First-principles data

Cu2 In1 Pd9 (P4/mmm) | DFT (r2SCAN) | convex hull distance ΔE_hull: 22 meV per atom | cohesive energy: 4.12 eV/atom | Fermi-level density of states: 0.89 per eV per atom | γ_band: 25.1 mJ/(mol K²) | D_calc: 11.26 g/cm3
RbAgScBr6 (P312) | r²SCAN+rVV10 | convex hull distance ΔE_hull: 83 meV per atom | cohesive energy: 3.27 eV/atom | Fermi-level density of states: 0.74 per eV per atom | γ_band: 15.66 mJ/(mol K²) | D_calc: 3.89 g/cm3
Au4 Cu1 Ga2 La1 (R3̄m) | DFT (r2SCAN) | convex hull distance ΔE_hull: 70 meV per atom | cohesive energy: 3.84 eV/atom | Fermi-level density of states: 0.34 per eV per atom | γ_band: 6.48 mJ/(mol K²) | D_calc: 12.29 g/cm3 | heat of formation with spin-orbit effects included: -0.450 eV/atom
NaNiO2 (P21/c) | PBEsol+DMFT | electronic specific heat coefficient: 38.488 mJ/(mol K²)
Ag2 Co1 La8 (C2/m) | DFT (r2SCAN) | convex hull distance ΔE_hull: 50 meV per atom | cohesive energy: 3.88 eV/atom | Fermi-level density of states: 0.97 per eV per atom | γ_band: 25.1 mJ/(mol K²) | D_calc: 6.37 g/cm3
Ca5 Pd6 Sr1 (Immm) | DFT (r2SCAN) | convex hull distance ΔE_hull: 30 meV per atom | cohesive energy: 3.70 eV/atom | Fermi-level density of states: 0.35 per eV per atom | γ_band: 10.0 mJ/(mol K²) | D_calc: 5.78 g/cm3
amorphous tantalum aluminum hafnium oxide (Ta₀.₃₈Al₀.₃₁Hf₀.₃₁O₂.₀₃₅) | r²SCAN+rVV10 (remark: a learned potential made the glass) | vibrational entropy at 300 K: 2.24 k_B per atom | E_ZPE: 75.7 meV per atom
Cu1 Mg2 Ni1 (Fm3̄m) | PET-OMAD-S (machine-learned potential) | lowest zone-center optical phonon frequency (negative if imaginary): 112.0 cm-1 | average linear thermal expansion coefficient at 300 K: 19.93 ×10⁻⁶ K⁻¹ | mode-averaged Grüneisen parameter at T = 300 K: 1.862 | Cp (300 K): 95.12 J/(mol K) | S(298.15 K): 126.88 J/(mol K)
Co4 Ni3 Pt3 (Cmmm) | PBEsol+DMFT | electronic specific heat coefficient: 180.0 mJ/(mol K²)
Co1 La4 (I4₁/amd) | DFT (r2SCAN) | convex hull distance ΔE_hull: 0.0 meV per atom | cohesive energy: 4.14 eV/atom | Fermi-level density of states: 1.18 per eV per atom | γ_band: 13.90 mJ/(mol K²) | D_calc: 6.20 g/cm3
Fe1 Ir5 Ti4 (P4/mmm) | DFT (r2SCAN) | convex hull distance ΔE_hull: 86 meV per atom | cohesive energy: 6.66 eV/atom | Fermi-level density of states: 0.78 per eV per atom | γ_band: 18.3 mJ/(mol K²) | D_calc: 13.7 g/cm3 | heat of formation with spin-orbit effects included: -0.750 eV/atom
Ru1 Te12 V5 (C2/m) | r²SCAN+rVV10 | convex hull distance ΔE_hull: 129 meV per atom | cohesive energy: 3.81 eV/atom | Fermi-level density of states: 0.52 per eV per atom | γ_band: 22.0 mJ/(mol K²) | D_calc: 6.72 g/cm3 | heat of formation with spin-orbit effects included: -0.396 eV/atom